First-principles data

compound & symmetry & functional & result \\
\hline
Cl1 Cu1 Hg1 S1 & Pbam, orthorhombic & r²SCAN+rVV10 & computed E$_g$^dir (with SOC) 0.79 eV \\
CuPdO3 & P-1 & r2SCAN meta-GGA & electron band mass 3.20 m₀ \\